First-principles data

We ran HSE06 on In4AsP3 (Amm2, no. 38) and found that its E_form is -0.3 eV atom⁻¹.

When Au5GaSn (P4/mmm) is calculated with r2SCAN, the E_form is 0.0 eV atom⁻¹.

We ran r2SCAN on Y2Ni4SnSi3 (Amm2) and found that its E_form is -0.8 eV atom⁻¹.

When AgScTe2 (P-4m2, no. 115) is calculated with r2SCAN+rVV10, the E_form is -0.8 eV atom⁻¹.

We ran PET-OMat-S (machine-learned potential) on AgHgInS3 (Cm, no. 8) and found that its E_form is -0.3 eV atom⁻¹.

We ran r2SCAN+rVV10 on K2NpO4 (I4/mmm) and found that its E_form is -2.7 eV atom⁻¹. Experimentally, K2NpO4 (phase not stated) has a formation enthalpy of -1784.3 kJ/mol (298.15 K).

When alpha-Ti (P63/mmc) is calculated with r2SCAN, the E_form is 0.0 eV atom⁻¹.

We ran r2SCAN on K2LaBiO4 (P2/m, no. 10) and found that its E_form is -2.1 eV atom⁻¹.

We ran r2SCAN on Pd3Au2Zn (Cmmm, no. 65) and found that its E_form is -0.3 eV atom⁻¹.

We ran r2SCAN on Cs2Mg2Zn6As3P3 (Fmm2, no. 42) (ordered Fmm2 structure with 47% unlike-atom pairs) and found that its E_form is -0.5 eV atom⁻¹.

When NaNpTiO6 (P-31c, no. 163) is calculated with r2SCAN, the E_form is -2.7 eV atom⁻¹.

We ran r2SCAN+rVV10 on Ge3MoSe6 (P3m1, no. 156) and found that its E_form is -0.3 eV atom⁻¹.

When Zr2Ge (I4/mcm, no. 140) is calculated with r2SCAN, the E_form is -0.8 eV atom⁻¹.

We ran PBEsol on MgAg2SiS2Se2 (C2, no. 5) and found that its E_form is -0.6 eV atom⁻¹.

When TlV5Se8 (Cm, no. 8) is calculated with r2SCAN, the E_form is -0.9 eV atom⁻¹.

We ran PBEsol on SnSi5C6 (P1) and found that its E_form is 0.4 eV atom⁻¹.

When FeRhIr3B3 (Pmmm, no. 47) is calculated with r2SCAN, the E_form is -0.3 eV atom⁻¹.

We ran WC on CaSc2SnO6 (R3, no. 146) (remark: doubtful: it includes the strain energy of another functional's geometry) and found that its E_form is -3.0 eV atom⁻¹.

We ran r2SCAN on PdPt3 (I4/mmm, no. 139) and found that its E_form is 0.0 eV atom⁻¹.

We ran r2SCAN on Mn5Ni (Amm2) and found that its E_form is 0.4 eV atom⁻¹.

We ran HSE06 on MgCd6Se5Te2 (R3m, no. 160) and found that its E_form is -0.8 eV atom⁻¹.

When RaAl2Se4 (I422, no. 97) is calculated with r2SCAN+rVV10, the E_form is -1.5 eV atom⁻¹.

When LaNi4Si (Cmmm) is calculated with r2SCAN, the E_form is -0.5 eV atom⁻¹.

When PtIBrCl (C2, no. 5) is calculated with r2SCAN, the E_form is -0.5 eV atom⁻¹.